rhombohedral Fr2LiMn3F12 (R-3) was studied in r2SCAN+U, where its electron DOS effective mass equals 7.3 m_e, its conduction band effective density of states N_c at 300 K equals 5e+20 per cm³, its energy of the next same-spin conduction band above the lowest conduction band equals 0.08 eV, its energy separation to the opposite-spin conduction band minimum equals 1.92 eV, its hole mass equals 3.1 m_e and its valence-band density-of-states effective mass equals 2.2 m_e.

Within DFT (r2SCAN), orthorhombic Gd2(CN2)NCl (Cmmm) is found to have an electron DOS effective mass of 0.96 m_e, a conduction band effective density of states N_c at 300 K of 2.4e+19 per cm³, an energy of the next same-spin conduction band above the lowest conduction band of 0.42 eV, a hole mass of 1.5 m_e, a valence-band density-of-states effective mass of 1.9 m_e and a N_v at 300 K of 6.3e+19 per cm³.

Rb2CaFeF6 (I4/mmm) was studied in r2SCAN+U, where its electron DOS effective mass equals 0.91 m_e, its conduction band effective density of states N_c at 300 K equals 2.2e+19 per cm³, its energy of the next same-spin conduction band above the lowest conduction band equals 0.00 eV, its energy separation to the opposite-spin conduction band minimum equals 0.10 eV, its hole mass equals 35 m_e and its valence-band density-of-states effective mass equals 17 m_e.

Within DFT (r2SCAN), triclinic KLiHg2F8 (P-1) is found to have an electron DOS effective mass of 23 m_e, a conduction band effective density of states N_c at 300 K of 2.8e+21 per cm³, an energy of the next same-spin conduction band above the lowest conduction band of 0.00 eV, a hole mass of 37 m_e, a valence-band density-of-states effective mass of 29 m_e and a N_v at 300 K of 3.9e+21 per cm³.